cubic SrSnS3 in Pm-3m, no. 221 | LDA | unit cell volume: 119.8 Å³ | number of formula units Z: 1 | volume per atom: 23.96 Å³